| formula | space group | system | method | remark | result |
|---|---|---|---|---|---|
| monoclinic AgSCN | - | electrons | HSE06 + SOC | - | Seebeck coefficient S at room temperature and doping concentration 1e+18 cm⁻³ -518 uV/K; Seebeck coefficient S at room temperature and doping concentration 1e+19 cm⁻³ -322 uV/K; Seebeck coefficient S at room temperature and doping concentration 1e+20 cm⁻³ -145 uV/K; Seebeck coefficient S at room temperature and doping concentration 1e+21 cm⁻³ -51 uV/K |
| double perovskite Sr₂CaUO₆ | - | holes | HSE06 + SOC | - | Seebeck coefficient S at room temperature and doping concentration 1e+18 cm⁻³ 695 uV/K; Seebeck coefficient S at room temperature and doping concentration 1e+19 cm⁻³ 497 uV/K; Seebeck coefficient S at room temperature and doping concentration 1e+20 cm⁻³ 302 uV/K; Seebeck coefficient S at room temperature and doping concentration 1e+21 cm⁻³ 125 uV/K |
| Be1 Cd1 P4 Si2 | #82 | electrons | r²SCAN + SOC | - | Seebeck coefficient S at room temperature and doping concentration 1e+18 cm⁻³ -511 uV/K; Seebeck coefficient S at room temperature and doping concentration 1e+19 cm⁻³ -316 uV/K; Seebeck coefficient S at room temperature and doping concentration 1e+20 cm⁻³ -142 uV/K; Seebeck coefficient S at room temperature and doping concentration 1e+21 cm⁻³ -46 uV/K |
| Ag2 Cu1 O4 P1 | #1 | holes | r²SCAN + SOC | The undoped crystal's own electrons and holes change the coefficient by 10 μV/K or more up to 10¹⁹ per cm³ at 600 K and up to 10²⁰ at 900 K, and the second set's often at heavier doping and lower temperature too. Those values, of which some even have their sign reversed, hang on the gap, and on giving electrons and holes the same relaxation time. r2SCAN usually makes a gap too narrow. HSE06 gives these bands a gap of 1.60 eV | Seebeck coefficient S at room temperature and doping concentration 1e+18 cm⁻³ 667 uV/K; Seebeck coefficient S at room temperature and doping concentration 1e+19 cm⁻³ 470 uV/K; Seebeck coefficient S at room temperature and doping concentration 1e+20 cm⁻³ 277 uV/K; Seebeck coefficient S at room temperature and doping concentration 1e+21 cm⁻³ 112 uV/K |
| Cu2InGaSe4 | I-4 | electrons | r²SCAN + SOC | The undoped crystal's own electrons and holes change the coefficient by 10 μV/K or more up to 10¹⁸ per cm³ at 600 K and up to 10¹⁹ at 900 K, and the second set's often at heavier doping and lower temperature too. Those values hang on the gap, and on giving electrons and holes the same relaxation time. r2SCAN usually makes a gap too narrow. HSE06 gives these bands a gap of 1.03 eV | Seebeck coefficient S at room temperature and doping concentration 1e+18 cm⁻³ -145 uV/K; Seebeck coefficient S at room temperature and doping concentration 1e+19 cm⁻³ -51 uV/K |
| Hg2 I1 Na1 O2 | #180 | electrons | HSE06 + SOC | - | Seebeck coefficient S at room temperature and doping concentration 1e+18 cm⁻³ -393 uV/K; Seebeck coefficient S at room temperature and doping concentration 1e+19 cm⁻³ -204 uV/K; Seebeck coefficient S at room temperature and doping concentration 1e+20 cm⁻³ -66 uV/K |
| BaLaAgSe3 | Cmcm | holes | HSE06 + SOC | - | Seebeck coefficient S at room temperature and doping concentration 1e+18 cm⁻³ 485 uV/K; Seebeck coefficient S at room temperature and doping concentration 1e+19 cm⁻³ 292 uV/K; Seebeck coefficient S at room temperature and doping concentration 1e+20 cm⁻³ 130 uV/K; Seebeck coefficient S at room temperature and doping concentration 1e+21 cm⁻³ 37 uV/K |
| O6 Ti1 Y2 Zn1 | #14 | electrons | HSE06 + SOC | - | Seebeck coefficient S at room temperature and doping concentration 1e+18 cm⁻³ -563 uV/K; Seebeck coefficient S at room temperature and doping concentration 1e+19 cm⁻³ -366 uV/K; Seebeck coefficient S at room temperature and doping concentration 1e+20 cm⁻³ -182 uV/K; Seebeck coefficient S at room temperature and doping concentration 1e+21 cm⁻³ -66 uV/K |
| hexagonal WO₃ | #193 | holes | r²SCAN + SOC | - | Seebeck coefficient S at room temperature and doping concentration 1e+18 cm⁻³ 722 uV/K; Seebeck coefficient S at room temperature and doping concentration 1e+19 cm⁻³ 523 uV/K; Seebeck coefficient S at room temperature and doping concentration 1e+20 cm⁻³ 325 uV/K; Seebeck coefficient S at room temperature and doping concentration 1e+21 cm⁻³ 132 uV/K |
| α-SnS | Pnma | holes | r²SCAN + SOC | The undoped crystal's own electrons and holes change the coefficient by 10 μV/K or more up to 10¹⁸ per cm³ at 600 K and up to 10¹⁹ at 900 K, and the second set's often at heavier doping and lower temperature too. Those values hang on the gap, and on giving electrons and holes the same relaxation time. r2SCAN usually makes a gap too narrow. HSE06 gives these bands a gap of 0.66 eV | Seebeck coefficient S at room temperature and doping concentration 1e+18 cm⁻³ 405 uV/K; Seebeck coefficient S at room temperature and doping concentration 1e+19 cm⁻³ 214 uV/K; Seebeck coefficient S at room temperature and doping concentration 1e+20 cm⁻³ 75 uV/K; Seebeck coefficient S at room temperature and doping concentration 1e+21 cm⁻³ 17 uV/K |
| Hg1 Se2 Zn1 | #33 | electrons | r²SCAN + SOC | The undoped crystal's own electrons and holes change the coefficient by 10 μV/K or more up to 10¹⁸ per cm³ at 900 K, and the second set's often at heavier doping and lower temperature too. Those values hang on the gap, and on giving electrons and holes the same relaxation time. r2SCAN usually makes a gap too narrow. HSE06 gives these bands a gap of 0.97 eV | Seebeck coefficient S at room temperature and doping concentration 1e+19 cm⁻³ -48 uV/K |
| Ge3 O25 P6 Si2 | #163 | electrons | r²SCAN + SOC | - | Seebeck coefficient S at room temperature and doping concentration 1e+18 cm⁻³ -436 uV/K; Seebeck coefficient S at room temperature and doping concentration 1e+19 cm⁻³ -243 uV/K; Seebeck coefficient S at room temperature and doping concentration 1e+20 cm⁻³ -93 uV/K; Seebeck coefficient S at room temperature and doping concentration 1e+21 cm⁻³ -17 uV/K |